Simulation summary

TiV2Pt (P42/mmc)
functional: r2SCAN meta-GGA
colour CIELAB (L*): 85
colour CIELAB (a*): 0.00
colour CIELAB (b*): 4
colour CIELAB (C*): 4

In14Ge22Te64 glass (at.%)
functional: r2SCAN+rVV10
remark: a learned potential made the glass
density: 5.595 g/cm³
Young's modulus: 24.379 GPa
mean coordination: 2.953
mean bond length: 2.773 Å
formation energy: -0.073 eV/atom

bixbyite In2O3 (Ia-3), Zr on In's site next to a vacancy of O
functional: HSE06 hybrid DFT
remark: shallow levels aren't counted
highest stable charge: 3 e
lowest stable charge: 1 e

BiZrNbO6 (P-31c, trigonal)
functional: r2SCAN meta-GGA
remark: has imaginary modes; without LO-TO splitting
highest zone-center phonon: 706 cm-1

L10 AuCu (P4/mmm)
functional: DFT (PBEsol)
density of states within about 0.4 eV of the Fermi level: 0.303 states/eV per atom

LiTl3Ga2I6 (C2/m, monoclinic)
functional: r2SCAN+rVV10
electrons per atom (filled shells, I 5p): 5.3
band centre from the valence band top (filled shells, I 5p): -2.12 eV

Pb3SnSe3Te (R3m, rhombohedral), (0001) in-plane biaxial strain of -3%
functional: DFT (PBEsol)
lowest optical phonon at the zone centre (negative if imaginary): 40.87 cm⁻¹

ErIrGe (Pnma, orthorhombic)
functional: r2SCAN meta-GGA
field gradient Vzz (Ge): 4.45 ×10²¹ V/m²
field gradient's asymmetry (Ge): 0.53
quadrupole coupling size (Ge): 21.1 MHz
highest NQR line (Ge): 3.44 MHz

kyanite (Al2SiO5) (P-1, triclinic), (100) surface, top layer O (out of AlO), then Al (out of AlO) and O, from the bulk band edges
functional: r2SCAN meta-GGA
surface ionization energy: 8.43 eV

SrCa2Ga2Al2 (R-3m, rhombohedral)
functional: r2SCAN meta-GGA
field gradient Vzz (Al): 1.09 ×10²¹ V/m²
field gradient's asymmetry (Al): 0.00
quadrupole coupling size (Al): 3.86 MHz
highest NQR line (Al): 1.16 MHz

Fe55Co20Y5B20 glass (at.%)
functional: r2SCAN meta-GGA
remark: a learned potential made the glass
harmonic heat capacity (100 K): 0.228 J/(g K)
harmonic heat capacity (150 K): 0.322 J/(g K)
harmonic heat capacity (200 K): 0.379 J/(g K)
harmonic heat capacity (250 K): 0.414 J/(g K)
harmonic heat capacity (300 K): 0.437 J/(g K)
harmonic heat capacity (400 K): 0.463 J/(g K)

InGaAl3Sb5 (Imm2, orthorhombic)
functional: DFT-LDA
hole mass (harmonic mean over directions): 0.121 m_e

Bi2NiInO6 (Pc, monoclinic)
functional: r2SCAN+U
calculated least direct gap: 0.49 eV
calculated band gap with spin-orbit coupling: 0.37 eV

Ni2P3O10 (P21/m, monoclinic)
functional: r2SCAN+U
shear modulus: 54.4 GPa
Young's modulus: 139 GPa
Poisson ratio: 0.27
density: 3.63 g/cm³
hydrostatic bulk modulus: 100 GPa
universal anisotropy index: 0.67

Nd2AuP2O (C2/m, monoclinic)
functional: r2SCAN meta-GGA
permittivity at 633 nm (ε1): 10
permittivity at 633 nm (ε2): 7.7

Ca3Nb2O8 (C2/m, monoclinic)
functional: HSE06 hybrid DFT
volume: 14.7 Å³/atom